First-principles data

Formula, Symmetry, System, Method, Remark, Defect acceptor level above the valence band edge [eV], "Deepest defect transition level, from the nearer of the VBM and CBM [eV]"
post-perovskite MgGeO3, Cmcm, Ga replacing Ge, "r2SCAN, against HSE06's band edges", -, 1.37, 1.37
rhombohedral SnGe4Te4Se, R3m, Cu replacing Sn, a hydrogen-like model (on r2SCAN's band mass), a hydrogen-like estimate, 0.00, 0.00